First-principles data

formula  symmetry  method  result
WTl3F7  #160  HSE06  size of the largest magnetic moment inside any tungsten atomic sphere 0.96 μ_B
PtAsSe4  #12  r2SCAN+rVV10  interband contribution to ε_2 at 0.5 eV 2.8; interband contribution to ε_2 at 0.75 eV 9.9; interband contribution to ε_2 at 1 eV 12; interband contribution to ε_2 at 1.25 eV 14; interband contribution to ε_2 at 1.5 eV 13; interband contribution to ε_2 at 2 eV 13
C6H4Br2S  P21/c  HSE06  computed energy gap 3.4 eV
ScAsS  #129  r2SCAN+rVV10  magnetization M 0.0 μB per atom